DFT results

## orthorhombic AuInSn in Pnma, no. 62
DFT (r2SCAN) results
energy above hull: 17 meV/atom
cohesive energy: 3.21 eV/atom
states at Fermi level: 0.30 per eV per atom
unenhanced Sommerfeld coefficient: 2.13 mJ/(mol K²)
density: 9.78 g/cm³
formation energy with spin-orbit coupling: -0.202 eV/atom

## trigonal Fr3NaCd2F9 in P-3m1, no. 164
DFT (r2SCAN) results
energy above hull: 5 meV/atom
states at Fermi level: 0.24 per eV per atom
unenhanced Sommerfeld coefficient: 8.5 mJ/(mol K²)
density: 6.56 g/cm³
formation energy with spin-orbit coupling: -2.579 eV/atom

## orthorhombic Zr2Si (dizirconium silicide) in Pnma, no. 62
DFT (r2SCAN) results
energy above hull: 122 meV/atom
cohesive energy: 6.05 eV/atom
states at Fermi level: 0.73 per eV per atom
unenhanced Sommerfeld coefficient: 5.16 mJ/(mol K²)
density: 5.87 g/cm³
lab value: Zr2Si (C16, I4/mcm): density 6 g/cm³

## Co3PtAl4 in P4/mmm
DFT (r2SCAN) results
energy above hull: 2 meV/atom
cohesive energy: 4.96 eV/atom
states at Fermi level: 0.22 per eV per atom
unenhanced Sommerfeld coefficient: 4.16 mJ/(mol K²)
density: 8.10 g/cm³
formation energy with spin-orbit coupling: -0.673 eV/atom

## V2MnRh in P4/mmm
DFT (r2SCAN) results
energy above hull: 93 meV/atom
cohesive energy: 4.77 eV/atom
states at Fermi level: 0.79 per eV per atom
unenhanced Sommerfeld coefficient: 7.44 mJ/(mol K²)
density: 7.98 g/cm³

## hexagonal Y3Rh9Zn3Si2 in P-62m, no. 189
DFT (r2SCAN) results
energy above hull: 5 meV/atom
cohesive energy: 5.23 eV/atom
states at Fermi level: 0.35 per eV per atom
unenhanced Sommerfeld coefficient: 13.9 mJ/(mol K²)
density: 9.03 g/cm³

## tetragonal ordered YIn0.5Ga0.5 in P4/mmm, no. 123
DFT (r2SCAN) results
energy above hull: 75 meV/atom
cohesive energy: 3.99 eV/atom
states at Fermi level: 0.49 per eV per atom
unenhanced Sommerfeld coefficient: 2.32 mJ/(mol K²)
density: 6.14 g/cm³

## monoclinic NiGeP in P21/c, no. 14
DFT (r2SCAN) results
energy above hull: 47 meV/atom
cohesive energy: 4.25 eV/atom
states at Fermi level: 0.13 per eV per atom
unenhanced Sommerfeld coefficient: 0.90 mJ/(mol K²)
density: 6.23 g/cm³

## Zr8CN2 in C2/m
DFT (r2SCAN) results
energy above hull: 80 meV/atom
cohesive energy: 6.58 eV/atom
states at Fermi level: 0.42 per eV per atom
unenhanced Sommerfeld coefficient: 11.0 mJ/(mol K²)
density: 6.45 g/cm³

## tetragonal NiPdP in P4/nmm, no. 129
DFT (r2SCAN) results
energy above hull: 32 meV/atom
cohesive energy: 4.53 eV/atom
states at Fermi level: 0.61 per eV per atom
unenhanced Sommerfeld coefficient: 4.35 mJ/(mol K²)
density: 8.46 g/cm³

## tetragonal Cu4P in I-42m, no. 121
DFT (r2SCAN) results
energy above hull: 86 meV/atom
cohesive energy: 3.78 eV/atom
states at Fermi level: 0.19 per eV per atom
unenhanced Sommerfeld coefficient: 2.20 mJ/(mol K²)
density: 7.37 g/cm³

## HfTi4Ta3N8 in R-3m
DFT (r2SCAN) results
energy above hull: 130 meV/atom
cohesive energy: 7.05 eV/atom
states at Fermi level: 0.44 per eV per atom
unenhanced Sommerfeld coefficient: 16.5 mJ/(mol K²)
density: 10.43 g/cm³
formation energy with spin-orbit coupling: -1.587 eV/atom

## orthorhombic VMo2Rh3 in Cmmm, no. 65
DFT (r2SCAN) results
energy above hull: 29 meV/atom
cohesive energy: 5.63 eV/atom
states at Fermi level: 0.63 per eV per atom
unenhanced Sommerfeld coefficient: 8.88 mJ/(mol K²)
density: 10.8 g/cm³

## Ba4Y2Cu5FeO14 in Cmmm
r2SCAN+U results
energy above hull: 31 meV/atom
states at Fermi level: 0.17 per eV per atom
unenhanced Sommerfeld coefficient: 10.4 mJ/(mol K²)
density: 6.31 g/cm³

## monoclinic ordered VSe0.5S1.5 in Pm, no. 6
r2SCAN+rVV10 results
energy above hull: 52 meV/atom
cohesive energy: 4.63 eV/atom
states at Fermi level: 0.24 per eV per atom
unenhanced Sommerfeld coefficient: 1.68 mJ/(mol K²)
density: 4.19 g/cm³

## Ta2WTe4Se2 in P3m1
r2SCAN+rVV10 results
energy above hull: 105 meV/atom
cohesive energy: 4.89 eV/atom
states at Fermi level: 0.28 per eV per atom
unenhanced Sommerfeld coefficient: 5.85 mJ/(mol K²)
density: 8.67 g/cm³
formation energy with spin-orbit coupling: -0.380 eV/atom

## monoclinic Rb2PaUSe4 in P2/m, no. 10
r2SCAN+rVV10 results
energy above hull: 15 meV/atom
cohesive energy: 4.75 eV/atom
states at Fermi level: 0.35 per eV per atom
unenhanced Sommerfeld coefficient: 6.56 mJ/(mol K²)
density: 6.42 g/cm³
formation energy with spin-orbit coupling: -1.565 eV/atom

## La3PdIn12 in P4/mmm
DFT (r2SCAN) results
energy above hull: 73 meV/atom
cohesive energy: 3.27 eV/atom
states at Fermi level: 0.47 per eV per atom
unenhanced Sommerfeld coefficient: 17.6 mJ/(mol K²)
density: 7.72 g/cm³

## orthorhombic Sc2InTe4 in Cmcm, no. 63
r2SCAN+rVV10 results
energy above hull: 85 meV/atom
cohesive energy: 4.08 eV/atom
states at Fermi level: 0.18 per eV per atom
unenhanced Sommerfeld coefficient: 3.01 mJ/(mol K²)
density: 5.79 g/cm³
formation energy with spin-orbit coupling: -1.064 eV/atom

## tetragonal VCrMn2 in P4/mmm, no. 123
DFT (r2SCAN) results
energy above hull: 0.0 meV/atom
cohesive energy: 3.79 eV/atom
states at Fermi level: 0.34 per eV per atom
unenhanced Sommerfeld coefficient: 3.20 mJ/(mol K²)
density: 6.39 g/cm³

## PtGe13Si17P in P1
DFT (r2SCAN) results
energy above hull: 66 meV/atom
cohesive energy: 4.34 eV/atom
states at Fermi level: 0.15 per eV per atom
unenhanced Sommerfeld coefficient: 11.2 mJ/(mol K²)
density: 4.07 g/cm³
formation energy with spin-orbit coupling: 0.002 eV/atom

## orthorhombic Sr3Ni3Si7 in Amm2, no. 38
DFT (r2SCAN) results
energy above hull: 41 meV/atom
cohesive energy: 4.49 eV/atom
states at Fermi level: 0.34 per eV per atom
unenhanced Sommerfeld coefficient: 10.4 mJ/(mol K²)
density: 4.57 g/cm³

## tetragonal Ta5P4 in I4/m, no. 87
DFT (r2SCAN) results
energy above hull: 160 meV/atom
cohesive energy: 6.72 eV/atom
states at Fermi level: 0.30 per eV per atom
unenhanced Sommerfeld coefficient: 6.30 mJ/(mol K²)
density: 10.86 g/cm³
formation energy with spin-orbit coupling: -0.802 eV/atom

## monoclinic Sc3Zr2 in C2/c, no. 15
DFT (r2SCAN) results
energy above hull: 19 meV/atom
cohesive energy: 4.68 eV/atom
states at Fermi level: 1.40 per eV per atom
unenhanced Sommerfeld coefficient: 16.55 mJ/(mol K²)
density: 4.39 g/cm³

## TiV4Cr in P21/m
DFT (r2SCAN) results
energy above hull: 47 meV/atom
cohesive energy: 4.44 eV/atom
states at Fermi level: 0.78 per eV per atom
unenhanced Sommerfeld coefficient: 11.04 mJ/(mol K²)
density: 5.92 g/cm³

## orthorhombic Sc3Zr4Ti in Pmm2, no. 25
DFT (r2SCAN) results
energy above hull: 70 meV/atom
cohesive energy: 4.88 eV/atom
states at Fermi level: 1.08 per eV per atom
unenhanced Sommerfeld coefficient: 20.32 mJ/(mol K²)
density: 4.99 g/cm³

## NbRhPtCu in I-4m2
DFT (r2SCAN) results
energy above hull: 0.0 meV/atom
cohesive energy: 5.91 eV/atom
states at Fermi level: 0.41 per eV per atom
unenhanced Sommerfeld coefficient: 3.88 mJ/(mol K²)
density: 13.03 g/cm³
formation energy with spin-orbit coupling: -0.542 eV/atom

## tetragonal Pd2AgGa in P4/mmm, no. 123
DFT (r2SCAN) results
energy above hull: 30 meV/atom
cohesive energy: 3.93 eV/atom
states at Fermi level: 0.28 per eV per atom
unenhanced Sommerfeld coefficient: 2.68 mJ/(mol K²)
density: 10.66 g/cm³

## tetragonal SrPdAu4In in I-4m2, no. 119
DFT (r2SCAN) results
energy above hull: 0.0 meV/atom
cohesive energy: 3.69 eV/atom
states at Fermi level: 0.44 per eV per atom
unenhanced Sommerfeld coefficient: 7.21 mJ/(mol K²)
density: 12.86 g/cm³
formation energy with spin-orbit coupling: -0.551 eV/atom

## Ti3Ga3Al2 in Pmmm
DFT (r2SCAN) results
energy above hull: 27 meV/atom
cohesive energy: 4.19 eV/atom
states at Fermi level: 0.49 per eV per atom
unenhanced Sommerfeld coefficient: 9.12 mJ/(mol K²)
density: 5.42 g/cm³

## tetragonal FeCoGa2 in P4/mmm, no. 123
DFT (r2SCAN) results
energy above hull: 128 meV/atom
cohesive energy: 3.83 eV/atom
states at Fermi level: 0.34 per eV per atom
unenhanced Sommerfeld coefficient: 3.24 mJ/(mol K²)
density: 8.75 g/cm³

## orthorhombic Ni8Ge2Si in Immm, no. 71
DFT (r2SCAN) results
energy above hull: 48 meV/atom
cohesive energy: 4.79 eV/atom
states at Fermi level: 0.42 per eV per atom
unenhanced Sommerfeld coefficient: 10.8 mJ/(mol K²)
density: 8.56 g/cm³